Computed values

compound  functional  remark  index of refraction (n) for 633 nm light
a-Zn0.42In0.3Mg0.28Ox  r²SCAN with HSE06's shift  a learned potential made the glass  2.006
amorphous Sn73Ga18Ge9 oxide  r²SCAN with HSE06's shift  a learned potential made the glass  2.046